{"formula": "triclinic C14H16Cl2N2O6", "sg": "P-1, No. 2", "case": "at 0.5 GPa", "xc": "r²SCAN+D3(BJ)", "largest H–ligand distance in the first coordination shell [Å]": 1.092, "ΔV/V_0 [%]": -3.582}